Simulation summary

B1WC gives Li2BaGeS3Se (#8) a theoretical band gap of 3.00 eV.
DFT-PBEsol gives HfAu4Cd (C2/m) (on the lattice of HfAu4Zn) a mean distance to the nearest neighbour of 2.793 Å and a mean distance from the Cd site to its 10 nearest neighbours of 2.858 Å.
DFT-HSE06 predicts that the S 2p3/2 core level of CuInCr4S8 (F-43m) has a binding energy from the valence band top of 160.60 eV.
DFT-HSE06 gives PdVS2 (R-3m) a theoretical band gap of 0.00 eV.
DFT-HSE06 gives tellurium-site fluorine in Zn4Te3Se (#215) a transition level above valence band (+1/-1) of 1.46 eV and a transition level below conduction band (+1/-1) of 0.63 eV.
revTPSS predicts that Ti2RuSi2 (#127) (under uniaxial strain of -0.8% in the [100] direction) has a density of states within about 0.2 eV of the Fermi level of 0.589 states/eV per atom.
DFT-r2SCAN gives Cr3NiRh6 (#11) a states at the Fermi level of 0.92 per eV per atom.
r²SCAN+rVV10 and r²SCAN predicts that Cd3ZnTe4 (#121) (remark: signs depend on the cell's orientation) has a piezoelectric strain coefficient (d14) of -3.2 pC/N and a piezoelectric strain coefficient (d36) of -2.8 pC/N.
DFT-PBEsol gives Hg4SSeTe2 (#40) a theoretical band gap of 0.00 eV.
r²SCAN+rVV10 gives the InSe/Bi2Te2S vdW heterojunction a binding energy of 12.75 meV/Å², a spacing of 3.568 Å and an interface dipole of 0.034 eV.
DFT-r2SCAN predicts that Ti4WMn5 (#123) has a nearest neighbours (W–Mn) of 2.56 Å and a nearest neighbours (Ti–Mn) of 2.57 Å.
r²SCAN+rVV10 gives K2PbSnBr6 (#146) an energy above hull of 41 meV/atom, a cohesive energy of 3.07 eV/atom, a density of 4.00 g/cm³ and a formation energy with spin-orbit coupling of -1.304 eV/atom.
DFT-HSE06 predicts that LaTa2N4 (#63) has a theoretical band gap with spin-orbit coupling of 0.00 eV.
DFT-r2SCAN predicts that LiBrO4·H2O (#15) has a bulk modulus of 28 GPa.
DFT-r2SCAN gives Ti5Zn2Al (#139) a net magnetic moment of 0.29 μB per atom.
r²SCAN+rVV10 gives non-crystalline Si0.38Ca0.35B0.27O1.12N0.26 (remark: a learned potential made the glass) an electronic dielectric constant of 2.85 and a static dielectric constant of 8.41.
r²SCAN with spin–orbit coupling predicts that holes in hexagonal Na3Sb (P63/mmc) (remark: The undoped crystal's own electrons and holes change the coefficient by 10 μV/K or more up to 10¹⁸ per cm³ at 900 K, and the second set's often at heavier doping and lower temperature too. Those values hang on the gap, and on giving electrons and holes the same relaxation time. r2SCAN usually makes a gap too narrow. HSE06 gives these bands a gap of 0.85 eV) has a highest power factor over relaxation time (300 K) of 7.9 ×10¹⁰ W/(m K² s), a highest power factor over relaxation time (600 K) of 23 ×10¹⁰ W/(m K² s) and a highest power factor over relaxation time (900 K) of 39 ×10¹⁰ W/(m K² s).
r²SCAN with spin–orbit coupling predicts that SnF4 (#65) has a valence spin splitting of 0.00 meV, a valence spin splitting coefficient α of 0.00 eV Å, a conduction spin splitting of 0.00 meV and a conduction spin splitting coefficient α of 0.00 eV Å.
DFT-PBEsol predicts that La4RhLi3 (Pmm2) (on the lattice of La4RhCu3) has a density of states within about 0.2 eV of the Fermi level of 0.992 states/eV per atom, a shear modulus (Hill average) of 5.73 GPa, a Young's modulus (Hill average) of 16.37 GPa, a Poisson's ratio (Hill average) of 0.428, a longitudinal speed of sound in a polycrystal of 2.759 km/s and a transverse speed of sound in a polycrystal of 0.979 km/s.
r²SCAN+rVV10 with HSE06 band edges gives strontium-site neodymium in SrCuSb (#194) (in the growth limit that most favours this defect) a formation energy with Fermi level at valence band top (charge +1) of 0.70 eV and a formation energy with Fermi level at valence band top (charge 0) of 0.94 eV.
DFT-r2SCAN predicts that BaPt2ZnAl (#119) has a states at the Fermi level of 0.42 per eV per atom.
DFT-r2SCAN predicts that RbCd(SO4)2 (#147) has a states at the Fermi level per eV per atom of its element (Cd 4d) of 0.22, a states at the Fermi level per eV per atom of its element (S 3p) of 0.002 and a states at the Fermi level per eV per atom of its element (O 2p) of 0.99.
DFT-r2SCAN gives Cr2GaC (R-3m) an electrons per atom (filled shells, Cr 3d) of 5.0, a band centre from the Fermi level (filled shells, Cr 3d) of -2.68 eV, an electrons per atom (filled shells, Ga 4s) of 1.1, a band centre from the Fermi level (filled shells, Ga 4s) of -6.53 eV, an electrons per atom (filled shells, Ga 4p) of 2.2 and a band centre from the Fermi level (filled shells, Ga 4p) of -3.51 eV.
DFT-r2SCAN predicts that ScNi4P3 (#123) has a field gradient Vzz (Sc) of -0.72 ×10²¹ V/m², a field gradient's asymmetry (Sc) of 0.00, a quadrupole coupling size (Sc) of 3.84 MHz, a highest NQR line (Sc) of 0.824 MHz, a field gradient Vzz (Ni) of -1.74 ×10²¹ V/m² and a field gradient's asymmetry (Ni) of 0.67.